{"formula": "tetragonal Hf4TiC5", "sg": "I4/m, No. 87", "xc": "r2SCAN", "magnitude of the Ti quadrupole coupling constant [MHz]": 8.00, "frequency of the uppermost Ti NQR line [MHz]": 1.71}
{"formula": "monoclinic Ra2Mn(OH)6", "sg": "P21/c, No. 14", "xc": "r²SCAN+U", "mean Bader charge on radium atoms [e]": 1.67, "mean Bader charge on manganese atoms [e]": 1.55, "mean Bader charge on oxygen atoms [e]": -1.35, "mean Bader charge on hydrogen atoms [e]": 0.54}
{"formula": "monoclinic ZnNiGe2O6", "sg": "C2/c, No. 15", "xc": "r²SCAN+U shifted to the HSE06 gap", "principal refractive index at 589 nm (37° from a)": 1.90, "n (E ∥ b, λ = 589 nm)": 1.92, "refractive index at 589 nm at 49° to the c axis": 1.94}
{"formula": "Hf2N2S", "sg": "P-3m1", "xc": "r2SCAN", "energy relative to the P63/mmc phase [meV per atom]": 15.17}
{"formula": "tetragonal FeVSbO6", "sg": "P42nm, No. 102", "xc": "r²SCAN+U", "B_0 [GPa]": 226}
{"formula": "tetragonal Ca3PClBr2", "sg": "P4/mmm, No. 123", "xc": "SevenNet-0+D3(BJ) (machine-learned potential)", "lowest Γ-point phonon frequency excluding acoustic modes (imaginary reported as negative) [cm⁻¹]": 37.96}
{"formula": "orthorhombic BaAuAs", "sg": "Cmcm, No. 63", "xc": "r2SCAN", "lattice parameter a [Å]": 4.572, "unit-cell parameter b [Å]": 7.913, "unit cell dimension c [Å]": 9.126, "theoretical density [g/cm3]": 8.232, "average nearest-neighbor distance ⟨d_NN⟩ [Å]": 2.921, "mean interatomic distance between gold and its 3 nearest neighbouring atoms [Å]": 2.639}
{"formula": "orthorhombic Cs2PbBr3F", "sg": "Immm, No. 71", "xc": "r²SCAN+rVV10", "number of 4p electrons per bromine atom in filled states": 5.6, "occupied Br 4p band centre relative to the VBM [eV]": -2.08, "number of 2p electrons per fluorine atom in filled states": 5.7, "occupied F 2p band centre relative to the VBM [eV]": -3.38}
{"formula": "delta′-niobium nitride", "sg": "P63/mmc, No. 194", "xc": "MN15-L", "DOS within ~0.2 eV of E_F [states/eV per atom]": 0.186, "⟨v_F⟩ [10⁵ m/s]": 4.697}
{"formula": "trigonal La3Te2S", "sg": "P-3m1, No. 164", "xc": "PBEsol + SOC", "phonon energy at which the cumulative resistivity at 77 K reaches 50% of its total [meV]": 10}
{"formula": "monoclinic BiMgTaO5", "sg": "P21/c, No. 14", "xc": "r2SCAN", "E above hull [meV per atom]": 90, "cohesive energy E_c [eV atom⁻¹]": 5.75, "theoretical density [g/cm3]": 6.80, "spin-orbit-corrected formation energy per atom [eV atom⁻¹]": -2.418}
{"formula": "tetragonal Ca2ZrO4", "sg": "I4/mmm, No. 139", "xc": "LDA", "average volume per atom [Å3/atom]": 14}
{"formula": "bcc tantalum", "case": "+2% uniaxial deformation along [001]", "xc": "AM05", "DOS within ~0.2 eV of E_F [states/eV per atom]": 1.363, "⟨v_F⟩ [10⁵ m/s]": 5.845, "orientationally averaged unscreened plasma frequency [eV]": 8.784, "basal-plane Drude plasma energy ħω_p [eV]": 8.886, "Drude plasma energy ħω_p along the c axis [eV]": 8.576, "(ρλ)_avg over directions [10⁻¹⁶ Ω m²]": 4.271, "experiment": "unstrained Ta (Im-3m): plasma energy 6.2 eV"}
{"formula": "triclinic Rh3Pt8Cu2", "sg": "P-1, No. 2", "xc": "r2SCAN", "mean Bader charge on rhodium atoms [e]": 0.17, "mean Bader charge on platinum atoms [e]": -0.17, "mean Bader charge on copper atoms [e]": 0.41}
{"formula": "tetragonal indium arsenate", "sg": "I-4, No. 82", "xc": "mBJ", "conduction-band effective mass [m₀]": 0.71}
{"formula": "SrMg2Ag2Sn2", "sg": "R-3m", "xc": "r2SCAN", "optical absorption per unit volume of a small spherical particle in water between 400 and 700 nm [μm²/μm³]": 10, "optical absorption per unit volume of a small spherical particle in water between 700 and 1350 nm [μm²/μm³]": 4.6}
{"formula": "hexagonal VCr2B6", "sg": "P6/mmm, No. 191", "xc": "r2SCAN", "width of the hyperbolic frequency range [eV]": 0.00, "average imaginary part of the interband relative permittivity (800–2500 nm)": 46}
{"formula": "triclinic CuMgMn4O8", "sg": "P1, No. 1", "xc": "r²SCAN+U", "E above hull [meV per atom]": 42, "theoretical density [g/cm3]": 4.78}
{"formula": "rhombohedral Mg7Ge2Bi2", "sg": "R-3m, No. 166", "xc": "r2SCAN", "κ_L along the highest-κ direction at 300 K (r2SCAN, BTE) [W/mK]": 2.13}
{"formula": "monoclinic TiCu2Al3", "sg": "Pm, No. 6", "xc": "PET-MAD-S 1.6 (machine-learned potential)", "lowest Γ-point phonon frequency excluding acoustic modes (imaginary reported as negative) [cm⁻¹]": 107.9}
{"formula": "monoclinic MnRuP", "sg": "P21/c, No. 14", "xc": "r2SCAN", "mean atoms-in-molecules (AIM) basin volume for Mn [Å3]": 9.6, "mean atoms-in-molecules (AIM) basin volume for Ru [Å3]": 14.7, "mean atoms-in-molecules (AIM) basin volume for P [Å3]": 13.5}
{"formula": "hexagonal ThRu3Si2", "sg": "P6/mmm, No. 191", "xc": "r2SCAN", "mean atoms-in-molecules (AIM) basin volume for Th [Å3]": 21.1, "mean atoms-in-molecules (AIM) basin volume for Ru [Å3]": 17.9, "mean atoms-in-molecules (AIM) basin volume for Si [Å3]": 11.6}
{"formula": "cubic SrMoS3", "sg": "Pm-3m, No. 221", "case": "at 6 gigapascals", "xc": "HSE06", "DOS within ~0.2 eV of E_F [states/eV per atom]": 0.400}
{"formula": "tetragonal cesium tetrafluoromanganate(II)", "sg": "I4/mmm, No. 139", "case": "at T = 300 K", "xc": "r²SCAN+U", "a-axis lattice thermal conductivity of a single 100 nm grain [W/mK]": 1.6, "single-grain lattice thermal conductivity κ_l (b axis, 100 nm grain) [W/mK]": 1.6, "κ_L ∥ c (within one 100 nm grain) [W/mK]": 0.78}